First-principles data

wolframite-type ReMnO4 (P2/c, monoclinic) | r²SCAN+U | size of the spin moment per manganese atom with spin-orbit interaction included 4.09 Bohr magnetons | size of the spin moment per rhenium atom with spin-orbit interaction included 0.30 Bohr magnetons